{"compound": "orthorhombic CaN5OTa3", "space_group": "Cmcm", "method": "HSE06", "ΔH_f [eV per atom]": -1.5}
{"compound": "ScV0.75P0.25O4", "space_group": "I41/amd", "system": "random mixed crystal", "method": "r2SCAN", "ΔH_f [eV per atom]": -3.1}
{"compound": "rhombohedral Ba2IrZn", "space_group": "R3m", "method": "r²SCAN+rVV10", "ΔH_f [eV per atom]": -0.3}
{"compound": "tetragonal As4Cd2SiSn", "space_group": "I-4", "method": "r²SCAN+D3(BJ)-ATM", "ΔH_f [eV per atom]": -0.2}